{"formula": "LuOI", "sg": "P4/nmm, no. 129", "case": "lattice fixed to that of NpOI", "xc": "r²SCAN+D3(BJ)", "polycrystalline shear modulus in the Voigt-Reuss-Hill approximation [GPa]": 18.85, "Young's modulus (Voigt–Reuss–Hill average) [GPa]": 43.21, "C11 [GPa]": 93.06, "C12 [GPa]": -0.10, "C13 [GPa]": 4.94}
{"formula": "Ca₃GaO", "sg": "Pm3̄m, no. 221", "xc": "PET-OMAD-S (machine-learned potential)", "polycrystalline shear modulus in the Voigt-Reuss-Hill approximation [GPa]": 36.48, "Young's modulus (Voigt–Reuss–Hill average) [GPa]": 89.06, "C11 [GPa]": 86.84, "C12 [GPa]": 36.32, "C44 [GPa]": 46.66, "Hill-averaged Poisson ratio": 0.221}
{"formula": "Mo₂Ni₃Pt₃", "sg": "R3̄m, no. 166", "case": "1/1 superlattice", "xc": "EAM (force field)", "polycrystalline shear modulus in the Voigt-Reuss-Hill approximation [GPa]": 43.04, "Young's modulus (Voigt–Reuss–Hill average) [GPa]": 119.5, "Hill-averaged Poisson ratio": 0.388, "longitudinal acoustic velocity (polycrystalline average) [km s⁻¹]": 4.021, "polycrystalline transverse sound velocity [km s⁻¹]": 1.720, "θD from elastic constants [K]": 242.5}
{"formula": "Rb₂MnI₆", "sg": "Fm3̄m, no. 225", "xc": "SevenNet-l3i5 (machine-learned potential)", "polycrystalline shear modulus in the Voigt-Reuss-Hill approximation [GPa]": 2.20, "Young's modulus (Voigt–Reuss–Hill average) [GPa]": 6.02, "C11 [GPa]": 10.07, "C12 [GPa]": 6.68, "C44 [GPa]": 2.61, "Hill-averaged Poisson ratio": 0.371}